First-principles data

KMnBr3 (Pnma) was studied in r2SCAN+U+rVV10, where its volume of the conventional unit cell equals 561.0 Å³, its number of formula units Z equals 4 and its volume per atom equals 28.05 Å³. hexagonal BaCaO₂ (P6₃/mmc, No. 194) was studied in HSE06, where its volume of the conventional unit cell equals 135.2 Å³ and its number of atoms in the cell equals 8.